First-principles data

Within r2SCAN+rVV10, Os(0001) on N-ended TaN(0001) (tungsten carbide structure) is found to have a W$_{sep}$ of 3.87 J m-2, a work of adhesion W$_{ad}$ (at most 2γ_metal) of 3.87 J m-2, a wetting angle θ of 86 degrees and an equilibrium interface separation d$_{eq}$ of 1.59 Å.

Within r2SCAN+rVV10, InGaN$_{2}$ (010) [wurtzite (10-10)] deposited on GdTaO$_{4}$ (001) is found to have a W$_{sep}$ of 1.50 J m-2, a shortest interfacial contact distance of 2.14 Å and an interface dipole (ID) of -0.14 eV.

PbSe (111) deposited on TeO$_{2}$ (110) was studied in r2SCAN+rVV10, where its W$_{sep}$ equals 0.75 J m-2, its shortest interfacial contact distance equals 2.30 Å and its interface dipole (ID) equals 0.29 eV.

WN (10$\bar{1}$0) deposited on MgO (100) was studied in r2SCAN+rVV10 (remark: this method failed a lab check: work of separation), where its W$_{sep}$ equals 1.87 J m-2.

Ta$_{3}$N$_{5}$ (001) deposited on P (010) was studied in r2SCAN+rVV10, where its W$_{sep}$ equals 0.61 J m-2, its shortest interfacial contact distance equals 2.76 Å and its interface dipole (ID) equals 0.54 eV.

HfC (100) deposited on AgCd$_{2}$GaS$_{4}$ (010) was studied in r2SCAN+rVV10 (remark: this method failed a lab check: work of separation), where its W$_{sep}$ equals 0.897 J m-2.

PrHg (110) deposited on α-W (110) was studied in r2SCAN+rVV10, where its W$_{sep}$ equals 2.97 J m-2, its shortest interfacial contact distance equals 2.82 Å and its work function difference (PrHg minus W) equals -1.61 eV.

Re (0001) bonded to Y$_{2}$SiO$_{5}$ (001) was studied in r2SCAN+rVV10 (remark: this method failed a lab check: a work of adhesion's change between two substrates), where its W$_{sep}$ equals 1.26 J m-2, its work of adhesion W$_{ad}$ (at most 2γ_metal) equals 1.26 J m-2 and its wetting angle θ equals 127 degrees.